{"compound": "Al2Ga2Ca", "space_group": "#129", "method": "PET-OMat-S (machine-learned potential)", "unit-cell volume (10 atoms) [Å³]": 206.1}